First-principles data

compound, symmetry, theory, result
cubic K2Sn2O3, -, r2SCAN+rVV10, cell volume V (Z = 4) 566.7 Å³
cubic Mg2Ge, -, PET-OMAD-S (machine-learned potential), unit-cell volume 257.1 Å³; number of formula units Z 4; volume per atom 21.43 Å³
SnSi4C5, No. 156, DFT (PBEsol), unit-cell volume 114.1 Å³; number of formula units Z 1
BaPbPI, No. 25, AM05, unit cell volume (Z = 1) 189.3 Å³
Sc2Ti2O7, No. 12, PBE+U, unit cell volume (Z = 2) 295.6 Å³
Mg6AgGa2, No. 189, hybrid DFT (HSE06), volume of the unit cell (Z = 1) 180.2 Å³
Ba2V3HP6O22, No. 2, r2SCAN+U, cell volume V 435.5 Å³; number of formula units Z 1; volume per atom 12.81 Å³
U3Co2Ni4, No. 63, DFT (r2SCAN), cell volume (Z = 8) 1021 Å³; volume per atom 14.18 Å³
Na3SbO, No. 8, r2SCAN+rVV10, unit cell volume (Z = 6) 647.7 Å³
ordered VSnS2.5Se1.5, No. 8, r2SCAN+D3(BJ), unit cell volume (24 atoms) 525.4 Å³
Al3Si2N3O4, I-4m2, hybrid DFT (HSE06), volume of the conventional unit cell 209.2 Å³; number of formula units Z 2; volume per atom 8.715 Å³
mullite-type Bi2Fe4O9, -, r2SCAN+D4, unit cell volume 402.0 Å³; number of atoms in the cell 30